G0W0 from r2SCAN predicts that F8 Mn3 Pd1 in R-3 (start: r²SCAN) has a r2SCAN+G0W0 band gap of 2.79 eV, a spin-conserving E_g^dir (G0W0/r²SCAN) of 2.95 eV, a spin splitting of the conduction band edge (r2SCAN+G0W0) of 2.11 eV and a VBM spin splitting from G0W0 with an r2SCAN starting point of 1.17 eV. G0W0 from r2SCAN gives pseudobrookite iron(III) titanate (start: r²SCAN) a r2SCAN+G0W0 band gap of 2.84 eV, a spin-conserving E_g^dir (G0W0/r²SCAN) of 2.86 eV, a spin splitting of the conduction band edge (r2SCAN+G0W0) of 0.00 eV and a VBM spin splitting from G0W0 with an r2SCAN starting point of 0.00 eV. When it is measured, the band gap is 2.3 eV (pseudobrookite, single crystal, approximate value).